DFT results

Compound, Space group, Functional, Lowest optical phonon at the zone centre (negative if imaginary) [cm⁻¹], Mean linear thermal expansion coefficient at 300 K [10⁻⁶/K], Mean Grüneisen parameter at 300 K, Heat capacity at constant pressure at 300 K [J/(mol K)], Entropy at 298.15 K [J/(mol K)]
full-Heusler LuNi2Sn, -, PBEsol, 97.56, 14.73, 2.285, 101.24, 159.00
cubic Al2 Ni1 Ru1, Fm-3m, PET-OMAD-S (machine-learned potential), 214.8, 9.622, 1.800, 89.28, 95.08